Pd2HgH2 (I4/mmm) by PBEsol => net moment 0.00 μB/formula unit
Hf1 O3 V1 (R3c) by r2SCAN+U => net moment 0.00 μB/formula unit
Ba2 O22 Ti13 (Cc) by r2SCAN+U => net moment 0.00 μB/formula unit
ZrRh (Cmcm) by r2SCAN => net moment 0.00 μB/formula unit
Bi1 Fe1 O6 Pb2 (Fm-3m) by LAK (remark: another spin order may be lower) => net moment 5.00 μB/formula unit
inverse Heusler Fe2CoSi by r2SCAN => net moment 5.25 μB/formula unit
CuRh2O4 (Fd-3m) by PBEsol => net moment 0.73 μB/formula unit
Cu3Pb (Pmmn) by r2SCAN => net moment 0.00 μB/formula unit
Mn2 Ni3 O24 P6 Ti1 (P1) by r2SCAN+U => net moment 0.00 μB/formula unit
Se1 Th1 Tl1 (P4/nmm) by r2SCAN => net moment 0.00 μB/formula unit
Lu2MnFeO6 (P21/c) by r2SCAN+U (remark: the magnetic order is undecided) => net moment 0.00 μB/formula unit
Ta2MoCo (Fm-3m) by rev-vdW-DF2 => net moment 0.96 μB/formula unit
Sc6IrO12 (R-3) by HSE06 (remark: other calculations of this phase find no net moment) => net moment 3.00 μB/formula unit
C1 Ca1 Co1 (P42/mmc) by r2SCAN (remark: the magnetic order is undecided) => net moment 1.0 μB/formula unit
As1 Ba1 H1 Mg1 (Pmn21) by r2SCAN => net moment 0.00 μB/formula unit
Bi2 O4 Sr1 (C2/c) by HSE06+D3 => net moment 0.00 μB/formula unit
Ga1 H3 K1 (P21/c) by r2SCAN => net moment 0.00 μB/formula unit
Al1 O6 Pt3 (R3m) by r2SCAN => net moment 0.00 μB/formula unit
Co2 Fe1 Se4 (C2/m) by optB88-vdW (remark: other calculations of this phase find no net moment) => net moment 2.78 μB/formula unit
TiWSi2O8 (Imm2) by r2SCAN (remark: doubtful: two programs disagree under PBEsol; another spin order may be lower) => net moment 2.00 μB/formula unit
Br1 Se4 Sn4 (P-3m1) by r2SCAN+rVV10 => net moment 0.00 μB/formula unit
Cr1 O7 Ru1 Sb1 (P2/c) by r2SCAN+U+rVV10 (remark: the magnetic order is undecided) => net moment 2.02 μB/formula unit
MnRu5Si4 (P4/mmm) by r2SCAN+rVV10 (remark: not the ground state) => net moment 3.81 μB/formula unit
α-HfNI by HSEsol => net moment 0.00 μB/formula unit